First-principles data

* VMoGe$_{4}$ (vanadium molybdenum germanide) (C2/m): r²SCAN electron-phonon coupling strength λ 0.234, average distance an electron travels between collisions at 300 K 8.072 nm